Calculated properties

Task: estimate the SevenNet-l3i5 (machine-learned potential) result for IrCoNiSi₆ in Imm2.
Answer: volume of the conventional unit cell (Z = 2) 249.3 Å³

Task: estimate the r2SCAN+rVV10 result for Na₂ZnGe₂Se₆ in I4/mcm.
Answer: volume of the conventional unit cell 1123 Å³ and number of atoms in the cell 44

Task: estimate the PBE+U result for CaMn₂Ta₂O₉ in Cmc2₁.
Answer: volume of the conventional unit cell 721.8 Å³ and number of atoms in the cell 56

Task: estimate the DFT (PBEsol) result for Ga₆P₃NSb₂ in Cm.
Answer: volume of the conventional unit cell 498.6 Å³ and number of atoms in the cell 24

Task: estimate the r2SCAN+rVV10 result for Bi₃O₃SF in I4mm.
Answer: volume of the conventional unit cell 271.7 Å³ and number of atoms in the cell 16

Task: estimate the vdW-DF3-opt1 result for BaAuSeF in P4/nmm.
Answer: volume of the conventional unit cell (8 atoms) 171.4 Å³ and volume per atom 21.42 Å³

Task: estimate the r2SCAN+rVV10 result for Cu₂HgBeO₅ in P2.
Answer: volume of the conventional unit cell 736.6 Å³ and number of atoms in the cell 72

Task: estimate the MACE-MPA-0 (machine-learned potential) result for K₆CTe in C2/m.
Answer: volume of the conventional unit cell 796.0 Å³ and number of formula units Z 2

Task: estimate the HSE06 hybrid DFT result for full-Heusler VNi₂Sn.
Answer: volume of the conventional unit cell (16 atoms) 222.9 Å³ and volume per atom 13.93 Å³

Task: estimate the r2SCAN meta-GGA result for NH5VSe2O7 in P21/m.
Answer: volume of the conventional unit cell 330.9 Å³ and number of formula units Z 2

Task: estimate the r2SCAN+U result for KLiUBr₆ in P-31c.
Answer: volume of the conventional unit cell (18 atoms) 638.5 Å³

Q: What does DFT (PBEsol) give for RuTiCN in Amm2?
A: The volume of the conventional unit cell is 154.4 Å³, the number of formula units Z is 4 and the volume per atom is 9.649 Å³.